DFT-r2SCAN predicts that Hf<sub>5</sub>O<sub>2</sub>N<sub>5</sub> (C2/m, #12) has a Hf 5d projected DOS at the Fermi level (states/eV per Hf atom) of 0.14, an O 2p projected DOS at the Fermi level (states/eV per O atom) of 0.010 and a N 2p projected DOS at the Fermi level (states/eV per N atom) of 0.037.